Zr<sub>5</sub>In<sub>2</sub>C<sub>3</sub>H<sub>2</sub> (space group No. 156) by r2SCAN meta-GGA -> unit cell volume 180.4 Å³, number of atoms in the cell 12
HgIn<sub>4</sub>Te<sub>2</sub>Se (space group No. 10) by HSEsol -> unit cell volume 216.3 Å³, number of formula units Z 1
Fe<sub>6</sub>PdPt<sub>5</sub> intermetallic (space group No. 71) by r2SCAN meta-GGA -> unit cell volume (24 atoms) 332.9 Å³
RbKTlFeO<sub>4</sub> (space group No. 82) by HSE06 hybrid DFT (remark: not the ground state) -> unit cell volume (16 atoms) 295.2 Å³
Ge<sub>2</sub>BiSbTe<sub>5</sub> (space group No. 160) by rev-vdW-DF2 -> unit cell volume (hexagonal axes) 844.3 Å³, number of atoms in the cell 27, volume per atom 31.27 Å³
ScWB<sub>3</sub> (scandium tungsten boride) (space group No. 63) by r2SCAN meta-GGA -> unit cell volume (20 atoms) 198.6 Å³, volume per atom 9.930 Å³
CsNiF3 (space group Pm-3m) by r2SCAN meta-GGA (remark: not the ground state) -> unit cell volume 73.30 Å³, number of formula units Z 1
CdZnO<sub>2</sub> (cadmium zinc oxide) (space group No. 160) by AM05 -> unit cell volume (hexagonal axes) 336.4 Å³, number of formula units Z 6
MnMoTeBr<sub>3</sub> (space group No. 36) by r²SCAN+U+rVV10 -> unit cell volume (24 atoms) 726.7 Å³
WRuIrCu (space group Pmmm) by DFT-LDA -> unit cell volume (4 atoms) 53.55 Å³
Y2Ga3ScN6 (space group C2) by HSE06 hybrid DFT -> unit cell volume 276.3 Å³, number of atoms in the cell 24
Rb<sub>2</sub>PdOSe (space group No. 44) by DFT-LDA -> unit cell volume (10 atoms) 222.9 Å³
Hg<sub>4</sub>Zn<sub>4</sub>Se<sub>3</sub>S<sub>5</sub> (space group No. 1) by HSE06 hybrid DFT -> unit cell volume 383.1 Å³, number of formula units Z 1, volume per atom 23.95 Å³
TaWO<sub>4</sub> (tantalum tungsten oxide) (space group No. 65) by DFT (PBE) -> unit cell volume 140.1 Å³, number of formula units Z 2
α-BIBO by PBE+D3 -> unit cell volume 230.0 Å³, number of atoms in the cell 20
CuSn<sub>6</sub>Sb<sub>2</sub> (copper tin antimonide) (space group No. 189) by r2SCAN meta-GGA -> unit cell volume (Z = 1) 236.4 Å³, volume per atom 26.27 Å³
C12H16Cl2AuN4O8 (space group P-1, #2) by SCAN+rVV10 -> unit cell volume (Z = 1) 406.8 Å³
CrAsS (space group No. 198) by r2SCAN meta-GGA -> unit cell volume 210.8 Å³, number of formula units Z 4
Zn<sub>3</sub>S<sub>2</sub>Te (space group No. 156) by DFT (PBEsol) -> unit cell volume 131.6 Å³, number of formula units Z 1, volume per atom 21.94 Å³
ZrTi<sub>2</sub>VC<sub>4</sub> (zirconium titanium vanadium carbide) (space group No. 47) by DFT (PBE) -> unit cell volume 84.90 Å³, number of atoms in the cell 8
Au<sub>3</sub>Li intermetallic (space group No. 69) by DFT (PBEsol) (remark: doubtful: it relaxed to a cell whose proportions differ from the given one's by over 8%) -> unit cell volume (Z = 4) 255.5 Å³
Hg<sub>4</sub>Zn<sub>3</sub>Se<sub>2</sub>Te<sub>5</sub> (space group No. 160) by HISS+SOC -> unit cell volume (hexagonal axes, Z = 3) 1264 Å³
TlZr<sub>2</sub>AsS<sub>2</sub> (space group No. 164) by r2SCAN meta-GGA -> unit cell volume 138.3 Å³, number of atoms in the cell 6
VMnFeMg (space group F-43m) by DFT (PBEsol) (remark: doubtful) -> unit cell volume (Z = 4) 199.4 Å³
natisite-type Li<sub>2</sub>TiGeO<sub>5</sub> by r²SCAN+U -> unit cell volume (Z = 2) 193.5 Å³
Rb2LiAgThO4 (space group Cm) by HSE12 -> unit cell volume 320.1 Å³, number of atoms in the cell 18
NaAlSTe (space group No. 25) by r2SCAN meta-GGA -> unit cell volume (4 atoms) 112.4 Å³
lead(IV) fluoride (space group No. 139) by r2SCAN meta-GGA -> unit cell volume (Z = 2) 146.9 Å³
TaNI (space group No. 156) by PBE+D3(BJ) -> unit cell volume 227.6 Å³, number of formula units Z 4, volume per atom 18.97 Å³
Sc<sub>4</sub>As<sub>3</sub>Te (space group No. 65) by r2SCAN meta-GGA -> unit cell volume (Z = 2) 346.7 Å³, volume per atom 21.67 Å³
LaCuOS (space group P4/nmm) by AM05 -> unit cell volume (Z = 2) 130.6 Å³
gamma-vanadium dihydride (space group No. 225) by MACE-MPA-0 (machine-learned potential) -> unit cell volume (Z = 4) 74.73 Å³